intermetallic Y4FeGa12 in Im-3m, no. 229 by r²SCAN => zz component of the Y electric-field-gradient tensor in its principal axis system 2.72 ×10²¹ V/m², Y quadrupolar asymmetry parameter ηQ 0.00, zz component of the Fe electric-field-gradient tensor in its principal axis system 0.00 ×10²¹ V/m²
lead zinc tin selenide (Pb2ZnSn3Se6) in C2/m, no. 12 by MACE-MPA-0 (machine-learned potential) => mean atomic volume 28 A^3/atom
BaCaPt in P4/nmm by r²SCAN (remark: metallic, and in good metals electrons carry most of the heat) => ratio of bulk modulus to shear modulus 3.19, longitudinal sound velocity vL 2.79 km s⁻¹, S-wave velocity VS 1.31 km s⁻¹, average acoustic velocity 1.48 km s⁻¹, Debye temperature (ΘD) 140 K, lower limit of lattice thermal conductivity 0.30 W/m-K
francium zirconium tungsten oxide (Fr2ZrW3O12) in C2, no. 5, substitutional N on the O site, 4c position, (x, y, z) = (0.13, 0.69, 0.69) by DD-RSH-CAM => trap level Et − Ev (+3/+2) 2.52 eV, trap depth Ec − Et (+3/+2) 3.13 eV
3R-tantalum carbosulfide in R-3m, no. 166 by r²SCAN+rVV10 => intraband plasma frequency 4.18 eV, root mean square (RMS) electron velocity on the Fermi surface 6.15 ×10⁵ m/s, ρλ 19.0 ×10⁻¹⁶ Ω m², lowest Drude plasma frequency 1.55 eV, highest plasma frequency ωp in any direction 4.99 eV, product of bulk resistivity and mean free path (ρ0λ) along the optimal axis 13.3 ×10⁻¹⁶ Ω m²
Al2Si2O7 in C2/c, no. 15, Si self-interstitial by DD-RSH-CAM => trap level Et − Ev (-1/-2) 7.56 eV, trap depth Ec − Et (-1/-2) 2.14 eV
rubidium gold arsenide (RbAu2As) in Cmcm, no. 63 by r²SCAN+rVV10 => effective hole mass parallel to a 0.45 m_e, hole effective mass along [001] 0.56 m_e, b-axis hole effective mass 3.4 m_e
intermetallic CaPt2Al2 in P4/nmm, no. 129 by r²SCAN => elastic constant C11 140 GPa, elastic constant C12 96.7 GPa, elastic constant C13 112 GPa, elastic constant C33 155 GPa, elastic constant C44 45.8 GPa, elastic constant C66 41.1 GPa
intermetallic La2Pt4Al5 in Fmmm, no. 69 by r²SCAN => reflectance at 450 nm 46 %, reflectance at 550 nm 53 %, reflectance at 633 nm 52 %, reflectance at 650 nm 51 %
amorphous TiO2, Mg on Ti's site, mean over sites, Fermi level at the valence band's top, against hcp Mg and ω-Ti by r²SCAN (remark: the same calculation in HSE06 failed its lab check; a learned potential made the glass) => defect formation enthalpy in charge state 0 4.62 eV, defect formation enthalpy in charge state -1 6.01 eV, defect formation enthalpy in charge state -2 6.64 eV
strontium aluminum hydride (SrAlH5) in Pbcm, no. 57 by r²SCAN => root-mean-square displacement of hydrogen atoms along a at 298 K 0.164 Å, H rms displacement from equilibrium along b, ⟨u_b²⟩^(1/2), at 298 K 0.156 Å, root-mean-square displacement of hydrogen along the c axis at 298 K 0.165 Å
FeCoAl2 in Fm-3m by LDA => density of electronic states g(E) within roughly 0.2 eV on either side of the Fermi level 0.901 states/eV per atom, Fermi velocity averaged over the Fermi surface 2.939 10⁵ m/s